DFT results

Formula; Space group; System; Functional; Result
Y2HfO3; I4/mmm; -; r2SCAN; "density of states within about 0.2 eV of the Fermi energy 0.327 states/eV per atom; polarization-averaged intraband plasma energy 5.483 eV; ab-plane unscreened plasma frequency 6.509 eV; c-axis Drude plasma frequency 2.335 eV; (ρλ)_avg over directions 12.53 10⁻¹⁶ Ω m²; ρλ perpendicular to the c-axis 9.246 10⁻¹⁶ Ω m²"
rubidium cerium nickel sulfide (Rb2CeNi3S6); Fmmm; -; r2SCAN; "nearest-neighbour Ni–S distance 2.20 Å; nearest-neighbour Ce–S distance 2.75 Å; nearest-neighbour Rb–S distance 3.33 Å"
SrBi4O8; P-1; -; r2SCAN; incompressibility 37 GPa
intermetallic Ba4Tl3InBi4; Cm; with the lattice vectors of Ba4Tl3InSb4; PBEsol; calculated smallest valence-to-conduction band gap at the same k-point 0.893 eV
intermetallic Ni3GaAl2; P4/mmm; -; r2SCAN; "mean Ni Bader volume 15.7 Å3; mean Ga Bader volume 12.0 Å3; mean Al Bader volume 5.8 Å3"
strontium chromium oxide (Sr2Cr3O8); P-1; for T = 300 K; r2SCAN+U; "lattice thermal conductivity along the a axis within a single 100 nm grain 5.4 W/(m·K); κ_L along b in a single 100 nm grain 4.7 W/(m·K); lattice contribution to the thermal conductivity along c within one grain of size 100 nm 4.0 W/(m·K)"
LaMg2Ni2; C2/m; -; r2SCAN; "width of the hyperbolic frequency range 0.00 eV; ⟨ε_2^inter⟩ (800–2500 nm) 36"
SnVSbO6; P-31c; -; r2SCAN+U; "C11 351 GPa; C12 163 GPa; C13 147 GPa; C33 262 GPa; C44 130 GPa; C15 3.2 GPa"
yttrium gold silicide (YAuSi); P63/mmc; -; r2SCAN; "electric field gradient V_zz at Y -0.39 ×10²¹ V/m²; EFG asymmetry (Y) 0.00; EFG asymmetry (Si) 0.00"
KBaY(BO3)2; R3m; -; r2SCAN; electron effective mass 0.58 mₑ
AgAlSiO4; I-4; -; PET-OMAD-S (machine-learned potential); "Hill-averaged shear modulus G_H 31.40 GPa; Hill-averaged Young's modulus 83.13 GPa; C11 120.3 GPa; C12 57.76 GPa; C13 63.27 GPa; C33 100.5 GPa"
La3CoBi; Pm-3m; -; r2SCAN+rVV10; DOS(E_F) 0.64 per eV per atom